Simulation summary

CuGaS12Zn10(10-10) slab (space group P31m, trigonal), against: water / band alignment (HSE06, as a correction to r2SCAN) / margin for making hydrogen at pH 7 by HSE06: 0.30 eV / margin for making oxygen at pH 7 by HSE06: 0.28 eV / limiting margin for splitting neutral water by HSE06: 0.28 eV